MoNi2Si2 in No. 36 by r2SCAN → total spin moment per formula unit 0.00 μB
SmHg2 in No. 191 by r2SCAN (remark: 4f moments left out; the magnetic order is undecided) → total magnetic moment 0.21 μB per formula unit
C15 YIr2 in No. 227 by r2SCAN → total spin moment 0.00 μB per formula unit
Li2BaTiS4 in I-42m by PBE → total spin moment 0.00 μB per formula unit
Ge4TeSe3 in No. 31 by r²SCAN+rVV10 → total spin moment per formula unit 0.00 μB
La24Ti11SnO60 in No. 6 by r2SCAN → magnetic moment 0.00 μB per formula unit
MnPt2Cu6 in No. 12 by r²SCAN+rVV10 (remark: not the ground state) → total spin moment per formula unit 4.24 μB
ilmenite NiTiO3 by r2SCAN → net magnetic moment 0.00 μB/formula unit
Sr2CuSi in No. 160 by r²SCAN+rVV10 → magnetic moment 0.00 μB/formula unit
Ca2BiAlO6 in No. 14 by r²SCAN+rVV10 → magnetic moment 0.00 μB per formula unit
MnFe3Ni2Ge2 in Fmmm by PBEsol (remark: another spin order may be lower) → total spin moment per formula unit 9.10 μB
Ag(AsF6)F in No. 62 by r2SCAN → magnetic moment per formula unit 0.00 μB
ZnSnO2 in C2/m by r2SCAN → net moment per formula unit 0.00 μB
KCdMnBr5 in C2/c by r²SCAN+U+rVV10 → net magnetic moment per formula unit 0.00 μB
Ba3Cr2O8 in No. 166 by RPBE → total magnetic moment per formula unit 2.00 μB
RaIr2 in No. 227 by PBE → total spin moment 0.00 μB per formula unit
Dy3Co3Cu in Cmcm by r2SCAN (remark: 4f moments left out) → magnetic moment 0.00 μB per formula unit
BaNiF6 in No. 166 by r2SCAN → net moment 0.00 μB per formula unit
NaCu4O(PO4)2Cl in P21/c by r²SCAN+U → net moment 0.00 μB per formula unit
Cu3UO4 in I4/mmm by r2SCAN (remark: another spin order may be lower) → net magnetic moment per formula unit 1.01 μB
Cu5AgP2 in P31m by r²SCAN+rVV10 → total magnetic moment per formula unit 0.00 μB
SrAgTeF in No. 129 by r²SCAN+rVV10 → net moment 0.00 μB/formula unit
RaCrS2 in No. 129 by r2SCAN (remark: other calculations of this phase find no net moment) → net moment per formula unit 4.0 μB
LaCdSbO in No. 129 by r2SCAN → magnetic moment 0.00 μB per formula unit
Rh3CdPbS2 in No. 166 by r2SCAN → total magnetic moment 0.00 μB/formula unit
KRuP in No. 198 by r²SCAN+rVV10 → net magnetic moment 0.00 μB/formula unit
AsSe2 in C2/m by r²SCAN+D4 → net magnetic moment per formula unit 0.00 μB
ThMoO4(TeO3) in P3m1 by r²SCAN+D4 → magnetic moment 0.00 μB per formula unit
PtIn in P63/mmc by r2SCAN → total magnetic moment 0.00 μB per formula unit
RbUO3 in No. 221 by r²SCAN+U → total magnetic moment 0.00 μB per formula unit
Na2MgNiF6 in No. 14 by r²SCAN+U → net moment per formula unit 0.00 μB
HfZr3N in Pmn21 by r2SCAN → total magnetic moment 0.00 μB/formula unit